Computed values

crystal, symmetry, system, functional, mean lattice thermal conductivity in HSE06 at 300 K [W/(m K)], lattice thermal conductivity in its worst direction at 300 K by the Boltzmann equation in HSE06 [W/(m K)], ratio of the best direction's lattice thermal conductivity to the worst's at 300 K by the Boltzmann equation in HSE06, "mean width of the phonons, as a share of their frequency, in HSE06 at 300 K [%]", share of the lattice thermal conductivity that is tunnelling between modes at 300 K by the Boltzmann equation in HSE06 [%]
Ag2CdSnSe2S2, C2, temperature: 300, Boltzmann equation in the hybrid HSE06, 0.943, 0.81, 1.29, 5.1, 10.19